Calculated properties

* cubic O7P2Th, (210) slab, half a plane of ThO termination above O: DFT (r2SCAN) outward relaxation of surface Th atoms relative to the slab center -0.54 Å, outward relaxation of surface O atoms relative to the slab center -0.20 Å